{"formula": "Zn4In2As3I5", "sg": "Pmm2", "xc": "an optimally tuned hybrid (PBE-based)", "tuned amount of Fock exchange in the short range [%]": 25.8, "WF spread Ω for the orbital used to tune the hybrid [Å²]": 3.22}
{"formula": "ZnSc2Se4 spinel", "xc": "an optimally tuned hybrid (PBE-based)", "tuned amount of Fock exchange in the short range [%]": 34.7, "WF spread Ω for the orbital used to tune the hybrid [Å²]": 2.48}